Crystal & Symmetry & Method & Result \\
\hline
Mg2Pd3Sn & P-3m1 & HSE12 & cell volume (6 atoms) 98.55 Å³ \\
Sc11Ni4Al9 & Cmmm & r2SCAN meta-GGA & unit cell volume 860.6 Å³; number of formula units Z 2 \\
NiCoFe2 & I-4m2, #119 & PET-OMat-S (machine-learned potential) & cell volume (Z = 2) 90.34 Å³ \\
GeSi6C6Sn & R3m, #160 & SevenNet-0 (machine-learned potential) & conventional cell volume (hexagonal axes) 526.5 Å³; number of formula units Z 3 \\
LiCaLuMg13Se15S & R3m & r2SCAN meta-GGA & unit-cell volume (hexagonal axes, Z = 3) 2023 Å³ \\
GaScO3 & R3c, #161 & PET-MAD-S 1.6+D3(BJ) (machine-learned potential) & cell volume V (hexagonal axes, Z = 6) 316.6 Å³; volume per atom 10.55 Å³ \\
InLiP & P-3m1, #164 & HSE06 hybrid DFT & cell volume V (Z = 2) 125.3 Å³; volume per atom 20.88 Å³ \\
Al3La2Ge & Pmm2, #25 & HISS & unit cell volume 146.1 Å³; number of formula units Z 1 \\